Computed values

crystal, symmetry, functional, remark, total magnetization per formula unit [Bohr magnetons]
Pb₃ZrTiRuO₉, Amm2, HSE06, another spin order may be lower, 2.00
MnPO4, Cmcm, r²SCAN+U, the magnetic order is undecided, 4.00
Fe₃Rh₂Ir₃, Pmmm, r2SCAN, -, 3.23
MnNi₂, Immm, LDA, not the ground state, 1.53
USb, R3̄m, r²SCAN+rVV10, -, 2.9
Ag₂Al₂Se₃S, C2, HSE06+D3, -, 0.00
U2O2Cl5, Cmmm, r2SCAN, other calculations of this phase find no net moment, 3.00
Fe₂Pd₃, Cmcm, r2SCAN, -, 7.5
LaScAg₂, Fm3̄m, PBE, -, 0.00
Fe₂Co₄InPb, R3̄m, PBEsol, another spin order may be lower, 11.08
NaLi₂HfF₈, I4̄, r2SCAN, -, 1.00
B₂AsP, I4̄2d, r²SCAN+rVV10, -, 0.00